DFT results

We ran PBEsol+DMFT on Rh2Co12NiPt in I4/mmm and found that its electronic heat capacity coefficient γ is 199.2 mJ/(mol K²).
When Ba2PaZrO6 in P4/mmm is calculated with r²SCAN, the energy above hull is 49 meV/atom, the cohesive energy is 6.82 eV/atom, the states at Fermi level is 0.43 per eV per atom, the unenhanced Sommerfeld coefficient is 10.0 mJ/(mol K²), the density is 6.99 g/cm³ and the formation energy with spin-orbit coupling is -3.507 eV/atom.
When CaCu4Sb2 in R-3m is calculated with r²SCAN, the energy above hull is 58 meV/atom, the cohesive energy is 3.53 eV/atom, the states at Fermi level is 0.25 per eV per atom, the unenhanced Sommerfeld coefficient is 4.13 mJ/(mol K²), the density is 6.96 g/cm³ and the formation energy with spin-orbit coupling is -0.279 eV/atom.
We ran r²SCAN on Er2Ni21B6 in Fm-3m and found that its energy above hull is 0.0 meV/atom, its states at Fermi level is 0.51 per eV per atom, its unenhanced Sommerfeld coefficient is 35.1 mJ/(mol K²), its density is 9.23 g/cm³ and its net moment without 4f moments is 1 μB per formula unit.
We ran r²SCAN+U on Sr3Fe2O5Cl2 in I4/mmm and found that its vibrational entropy (50 K) is 25 J/(mol K), its vibrational entropy (100 K) is 92 J/(mol K), its vibrational entropy (200 K) is 218 J/(mol K), its vibrational entropy (298 K) is 314 J/(mol K), its vibrational entropy (600 K) is 506 J/(mol K) and its vibrational entropy (1000 K) is 655 J/(mol K).
We ran PBEsol+DMFT on LaNiBi2 in P4/nmm and found that its electronic heat capacity coefficient γ is 7.568 mJ/(mol K²).
We ran PBEsol+DMFT on WVN in C2/m and found that its electronic heat capacity coefficient γ is 5.121 mJ/(mol K²).
We ran r²SCAN on Ca3MgCu3 in Cmcm and found that its energy above hull is 18 meV/atom, its cohesive energy is 2.90 eV/atom, its states at Fermi level is 0.56 per eV per atom, its unenhanced Sommerfeld coefficient is 9.17 mJ/(mol K²) and its density is 3.43 g/cm³.